r²SCAN gives La₂Sc₂Ge₂O in I4/mmm an elastic constant C11 of 170 GPa, an elastic constant C12 of 63.4 GPa, an elastic constant C13 of 40.4 GPa, an elastic constant C33 of 120 GPa, an elastic constant C44 of 46.2 GPa and an elastic constant C66 of 86.1 GPa.

r²SCAN predicts that HfPd6Cu in P4/mmm has a Hf 5d contribution to N(EF) in states per eV per Hf atom of 0.33, a Pd 4d contribution to N(EF) in states per eV per Pd atom of 0.67 and a Cu 3d contribution to N(EF) in states per eV per Cu atom of 0.24.

DFT-LDA gives InGa₂AlSb₄ in P3m1 a lowest zone-centre optic mode frequency (negative when imaginary) of 31.45 cm^-1.

GGA-PBEsol gives neutral Zr(Rh) in MgZrRuRh in P4mm (32-atom supercell, referenced to the pure elements) an E_f of 1.85 eV.

HSE predicts that MgAlSiN₃ in Cc has a calculated VBM–CBM gap of 5.52 eV.

r²SCAN gives V₂CrFe in P4/mmm a bare Drude plasma energy of 4.80 eV, a lowest bulk plasmon energy of 10.52 eV, a solar absorptance of an opaque sample of 43 %, a visible light transmittance of a 10 nm film of 16 %, a hyperbolic spectral bandwidth Δ(ħω) of 0.00 eV and an average interband dielectric loss factor ε″ over the 800–2500 nm band of 31.

r2SCAN+rVV10 gives Ta4GeSi in I422 an average DOS within approximately ±0.2 eV of the Fermi level of 0.519 states/eV per atom.

r2SCAN+U predicts that YBi₂FeO₆ in R3 has a d(log moment)/d(log volume) of 0.03 and a bulk modulus of 74.4 GPa.

r²SCAN predicts that ordered Mn₃Ge₀.₅Si₀.₅ in P4/mmm has an average QTAIM atomic volume of Mn of 12.1 Å^3, an average QTAIM atomic volume of Ge of 17.5 Å^3 and an average QTAIM atomic volume of Si of 16.1 Å^3.

r²SCAN predicts that CaLaMg14 in P-6m2 has a formation energy from the elements of 0.02 eV/atom.

LC-ωPBE predicts that Se in C2/c (+1% biaxial strain in the (001) plane, other dimensions held) has a calculated VBM–CBM gap of 6.77 eV. Experiment gives unstrained Se (trigonal) a band gap of 1.8 eV (300 K, direct).

r2SCAN+SOC predicts that Fe₄Rh₅Pd₂ in C2/m has a spin magnetization μ₀M of 1.47 T.